Simulation summary

Calculations on CrRhPd2 (P4/mmm) with r²SCAN yield a field gradient Vzz (Cr) of 0.30 ×10²¹ V/m², a field gradient's asymmetry (Cr) of 0.00, a quadrupole coupling size (Cr) of 1.08 MHz, a highest NQR line (Cr) of 0.542 MHz, a field gradient Vzz (Rh) of -0.73 ×10²¹ V/m² and a field gradient's asymmetry (Rh) of 0.00.
Calculations on BaSb2F12 (P-1) with r²SCAN+rVV10 yield a field gradient Vzz (Ba) of -3.70 ×10²¹ V/m², a field gradient's asymmetry (Ba) of 0.79, a quadrupole coupling size (Ba) of 21.1 MHz, a highest NQR line (Ba) of 11.6 MHz, a field gradient Vzz (Sb) of 2.92 ×10²¹ V/m² and a field gradient's asymmetry (Sb) of 0.86.
With r²SCAN+rVV10, we obtain for BiNb3Te3 (P6_3/m) a field gradient Vzz (Bi) of -1.60 ×10²¹ V/m², a field gradient's asymmetry (Bi) of 0.00, a quadrupole coupling size (Bi) of 16.3 MHz, a highest NQR line (Bi) of 2.72 MHz, a field gradient Vzz (Nb) of -3.54 ×10²¹ V/m² and a field gradient's asymmetry (Nb) of 0.94.
Calculations on Na5Li3Br8 (R-3m) with r²SCAN yield a field gradient Vzz (Li) of 0.011 ×10²¹ V/m², a field gradient's asymmetry (Li) of 0.82, a quadrupole coupling size (Li) of 0.011 MHz and a highest NQR line (Li) of 0.006 MHz.